Compound & Space group & Method & Result \\
\hline
monoclinic Ni$_2$Rh$_3$ & C2/m, no. 12 & r2SCAN & volume of the conventional unit cell (Z = 2) 126.4 Å³ \\
monoclinic C$_{16}$H$_{13}$NO$_3$ & P2$_1$, no. 4 & r2SCAN+rVV10 & volume of the unit cell 593.3 Å³; number of formula units Z 2; volume per atom 8.990 Å³ \\